First-principles data

Compound; Space group; Case; Functional; Remark; Result; experiment
AuCu I; -; -2.4% axial strain in the [001] direction; WC; -; density of states within about 0.2 eV of the Fermi level 0.306 states/eV per atom; -
orthorhombic Ca2AuC; Cmcm; -; DFT (PBEsol); -; density of states within about 0.2 eV of the Fermi level 0.640 states/eV per atom; -
tetragonal Rh2Cu3; I4/mmm; under 16 GPa pressure; r2SCAN+D3(BJ)-ATM; -; "density of states within about 0.2 eV of the Fermi level 0.844 states/eV per atom; spin polarisation near the Fermi level -38.87 %; largest spin moment on one atom 0.668 μB"; -
L12-ordered CrPt3; -; +2.25% (110) biaxial strain, out-of-plane dimension fixed; DFT (PBEsol); -; "density of states within about 0.2 eV of the Fermi level 1.278 states/eV per atom; mean Fermi velocity 2.822 10⁵ m/s; spin polarisation near the Fermi level 57.74 %; largest spin moment on one atom 2.768 μB; energy relative to the unstrained cell 26.25 meV/atom; mean in-plane stress, positive in tension 12.09 GPa"; unstrained CrPt3 (Pm-3m): ordered moment 2.22 μB (for Cr, 300 K, ordered alloy)
tetragonal Ir3Si; I4/mcm; -; OFR2; doubtful: the average over energy may be far from the value at the Fermi level itself, and can even change the other way; density of states within about 0.2 eV of the Fermi level 0.573 states/eV per atom; -
tetragonal Ti2Rh; I4/mmm; uniaxial [001] strain of +3%, laterally clamped; BLYP; -; "density of states within about 0.2 eV of the Fermi level 0.522 states/eV per atom; mean Fermi velocity 3.871 10⁵ m/s"; -
(100) tetragonal Ag3Cu surface; P4/nmm; 4.3-Å-thick slab; r2SCAN+SOC; -; density of states within about 0.2 eV of the Fermi level 0.267 states/eV per atom; -
orthorhombic BaIrO2; Cmcm; (010) in-plane biaxial strain of -1%; MGGAC; -; density of states within about 0.2 eV of the Fermi level 0.390 states/eV per atom; -
Cu2PtAl3; Cmmm; -; hybrid DFT (HSE06); -; density of states within about 0.2 eV of the Fermi level 0.211 states/eV per atom; -
tetragonal Cd4SnS5; I4/mmm; under 1 GPa pressure; rev-vdW-DF2; -; density of states within about 0.2 eV of the Fermi level 0.114 states/eV per atom; -
orthorhombic ordered Mo0.25W0.75; Immm; (010) in-plane biaxial strain of -1%; r2SCAN+SOC; -; "density of states within about 0.2 eV of the Fermi level 0.423 states/eV per atom; mean Fermi velocity 7.327 10⁵ m/s; energy relative to the unstrained cell 5.784 meV/atom; mean in-plane stress, positive in tension -5.858 GPa"; -
(001) orthorhombic Sc6Rh5Ge surface; Immm; 13.7-Å-thick slab; DFT (PBEsol); -; density of states within about 0.2 eV of the Fermi level 0.563 states/eV per atom; -
rhombohedral MoNb2S6; R-3; -; hybrid DFT (HSE06); -; density of states within about 0.2 eV of the Fermi level 0.457 states/eV per atom; -
tetragonal Au5Al; P4/mmm; in the Pt5Al lattice; DFT (LDA); -; density of states within about 0.2 eV of the Fermi level 0.254 states/eV per atom; -
B2 PdLi; -; -; LAK; -; "density of states within about 0.2 eV of the Fermi level 0.247 states/eV per atom; mean Fermi velocity 9.391 10⁵ m/s"; -
B1 germanium carbide; -; -; GFN1-xTB (tight binding); -; "density of states within about 0.2 eV of the Fermi level 0.478 states/eV per atom; mean Fermi velocity 5.484 10⁵ m/s; energy relative to the R3m structure 961.5 meV/atom"; -